Simulation summary

compound & space group & case & functional & result \\
\hline
BaScLiSSe2 & Cmcm & -1% biaxial strain in the (100) plane & GGA-PBEsol & V/N 22 Å³ per atom \\
Sr2CaPt & Pnma & - & r²SCAN & theoretical energy gap 0.0 eV \\